PaCI (No. 59)
functional: r2SCAN+rVV10
volume per atom: 28.4 Å³/atom

La3CaC (No. 166)
functional: r2SCAN+rVV10
ρ_calc: 4.84 g/cm3
cohesive energy: 4.63 eV atom⁻¹
N(EF): 0.931 per eV per atom

ReWB (No. 69)
functional: isotropic Eliashberg theory in PBEsol
isotropic Migdal–Eliashberg critical temperature: 7.1 K

Sn3Lu2Ge (No. 109)
functional: r2SCAN
formation energy with respect to competing phases: 31 meV/atom
N(EF): 0.38 per eV per atom

Ho2O2Se (No. 164)
functional: PBEsol
maximum spin magnetic moment on a single atom: 3.816 Bohr magnetons
experiment: ordered moment 9.3 μB (for Ho, 1.5 K)

NiTaSi (No. 216), in the HfNiSi lattice
functional: PBEsol
average nearest-neighbor distance: 2.477 Å
⟨d⟩ from the Ta site to its 4 NNs: 2.477 Å

TiSb2 (I4/mcm), +1.5% biaxial strain in the (001) plane, other dimensions held
functional: vdW-DF2
strain energy: 5.974 meV/atom
direction-averaged in-plane stress σip (positive for tension): 2.113 GPa

TiZr2HfSe8 (No. 10), two-dimensional (2D) nanosheet, 1-layer slab
functional: r2SCAN+D3(BJ)
cleavage energy: 0.36 J/m2

MnCuNaS2 (No. 156)
functional: r2SCAN+rVV10
conduction-band effective mass: 2.29 m_0

Sn2InLiSe4 (No. 12)
functional: HSE06
computed lowest direct bandgap: 0.96 eV

InNaF4 (No. 14)
functional: r2SCAN
E_f: -2.91 eV atom⁻¹

LaPS4 (No. 82)
functional: PET-OMat-S+D3(BJ) (machine-learned potential)
volume per atom: 20.7 Å³/atom